Calculated properties

With r²SCAN, we obtain for RhNb (P63/mmc, no. 194) a volume of the unit cell of 71.10 Å³, a number of formula units Z of 2 and a volume per atom of 17.78 Å³.

Calculations on antiperovskite AlLa3N (Pm-3m, no. 221) with r²SCAN yield a volume of the unit cell (Z = 1) of 132.4 Å³.

Calculations on B2 PdMn with TM (remark: not the ground state) yield a volume of the unit cell of 29.33 Å³, a number of formula units Z of 1 and a volume per atom of 14.66 Å³.

With PET-OMat (a learned potential that was trained on PBE), at its own relaxed structure and not DFT's, we obtain for Au2Nb (P6/mmm, no. 191) a volume of the unit cell of 52.41 Å³ and a number of atoms in the cell of 3.

With WC, we obtain for AuAs (Cmcm, no. 63) a volume of the unit cell (8 atoms) of 171.1 Å³.

With HSE, we obtain for WGeSi (Fdd2, no. 43) a volume of the unit cell of 338.7 Å³ and a number of formula units Z of 8.

With r²SCAN, we obtain for PdNi7 (P-6m2, no. 187) a volume of the unit cell of 89.52 Å³ and a number of formula units Z of 1.

Calculations on Tl4V2O7 (thallium pyrovanadate) (P-3m1, no. 164) with PET-MAD-S 1.6 (machine-learned potential) yield a volume of the unit cell (13 atoms) of 238.7 Å³ and a volume per atom of 18.36 Å³.

With r²SCAN, we obtain for Co3Pd5 (P4/mmm) a volume of the unit cell of 109.3 Å³ and a number of formula units Z of 1.

Calculations on MgTlO6Cl (P312) with GGA-PBEsol (remark: doubtful: two programs disagree under PBEsol) yield a volume of the unit cell of 98.58 Å³, a number of formula units Z of 1 and a volume per atom of 10.95 Å³.

With r²SCAN+rVV10, we obtain for YBr (P21/m) a volume of the unit cell of 346.6 Å³ and a number of formula units Z of 6.

Calculations on Hf8Sn7O28(CO4) (Fmmm) with r²SCANh yield a volume of the unit cell of 2310 Å³ and a number of formula units Z of 4.